Simulation summary

- tetragonal ScAl₂Ge (P4/mmm, tetragonal): r2SCAN+rVV10 weighted surface energy γ̄ (Wulff shape) 1.025 J m⁻², Wulff shape flatness 1.12, crystal elongation from the Wulff construction 1, Wulff shape sphericity Ψ 0.90, ΔE_f (5 nm particle) -0.273 eV/atom